Simulation summary

r2SCAN+D3(BJ) gives C10H4Br4N2 (No. 9) (under 6 GPa pressure) a lowest optical phonon at the zone centre (negative if imaginary) of 53.01 cm⁻¹.